At the DFT (r2SCAN) level, CaYTl [P63/mmc] shows a shear modulus of 31 GPa and a Young's modulus of 76 GPa.
According to DFT (r2SCAN), Nb6AuIn [Pm-3] has a shear modulus of 47.6 GPa, a Young's modulus of 131 GPa, a Poisson ratio of 0.38, a density of 9.93 g/cm³, a hydrostatic bulk modulus of 178 GPa and a universal anisotropy index of 1.4.
At the r2SCAN+rVV10 level, Li2C2N8·2H2O [P-1] shows a shear modulus of 12.1 GPa, a Young's modulus of 32.4 GPa, a Poisson ratio of 0.34, a density of 1.75 g/cm³, a hydrostatic bulk modulus of 26.9 GPa and a universal anisotropy index of 8.4.
At the DFT (r2SCAN) level, Mg3InSn2 [Cmmm] shows a shear modulus of 13.2 GPa, a Young's modulus of 36.3 GPa, a Poisson ratio of 0.38, a density of 5.08 g/cm³, a hydrostatic bulk modulus of 49.6 GPa and a universal anisotropy index of 1.1.
At the r2SCAN+rVV10 level, Ba6Te2Se3S [C2/m] shows a shear modulus of 22.0 GPa, a Young's modulus of 55.2 GPa, a Poisson ratio of 0.26, a density of 4.93 g/cm³, a hydrostatic bulk modulus of 37.9 GPa and a universal anisotropy index of 1.2.
At the DFT (r2SCAN) level, La2AlRhO6 [R-3] shows a shear modulus of 77 GPa.
According to DFT (r2SCAN), TaBeB [C2/m] has a shear modulus of 235 GPa and a Young's modulus of 538 GPa.
At the DFT (r2SCAN) level, La3ZnSi2 [Pnma] shows a shear modulus of 31.6 GPa, a Young's modulus of 78.8 GPa, a Poisson ratio of 0.25, a density of 5.59 g/cm³, a hydrostatic bulk modulus of 49.9 GPa and a universal anisotropy index of 0.60.
According to r2SCAN+U, Fe4OF7 [Cmc21] has a shear modulus of 35.2 GPa, a Young's modulus of 95.6 GPa, a Poisson ratio of 0.36, a density of 4.29 g/cm³, a hydrostatic bulk modulus of 111 GPa and a universal anisotropy index of 2.8.
At the DFT (r2SCAN) level, Fe2B7 [Pbam] shows a shear modulus of 215 GPa, a Young's modulus of 508 GPa, a Poisson ratio of 0.18, a density of 4.83 g/cm³, a hydrostatic bulk modulus of 262 GPa and a universal anisotropy index of 0.18.
At the DFT (r2SCAN) level, X1-Tm2SiO5 shows a shear modulus of 51.5 GPa, a Young's modulus of 135 GPa, a Poisson ratio of 0.31, a density of 7.68 g/cm³, a hydrostatic bulk modulus of 87.4 GPa and a universal anisotropy index of 4.8.
At the DFT (r2SCAN) level, ScNiRh2 [P4/mmm] shows a shear modulus of 78.5 GPa, a Young's modulus of 206 GPa, a Poisson ratio of 0.31, a density of 9.15 g/cm³, a hydrostatic bulk modulus of 182 GPa and a universal anisotropy index of 1.1.